{"formula": "NaCl-type tin antimonide", "xc": "DFT (PBEsol)", "volume of the unit cell [Å³]": 225.4, "number of formula units Z": 4}
{"formula": "HfN3Ti2", "sg": "No. 71", "xc": "MS-B86bl", "volume of the unit cell [Å³]": 124.0, "number of formula units Z": 2}
{"formula": "MoP2V", "sg": "No. 44", "xc": "r2SCAN meta-GGA", "volume of the unit cell [Å³]": 110.6, "number of atoms in the cell": 8}
{"formula": "Mg2O6SiTi", "sg": "No. 8", "xc": "rigid-ion Morse (force field)", "volume of the unit cell [Å³]": 219.9, "number of atoms in the cell": 20, "volume per atom [Å³]": 10.99}